Calculated properties

When iron vanadate (FeVO4) (Cmcm, No. 63) is calculated with derived from displacements and Berry phases for the dielectric response (r²SCAN+U), the lowest polar phonon frequency is 159 1/cm. When Ca2TiWO6 (P21/c, No. 14) is calculated with derived from displacements and Berry phases for the dielectric response (r²SCAN+U+rVV10), the lowest polar phonon frequency is 117 1/cm.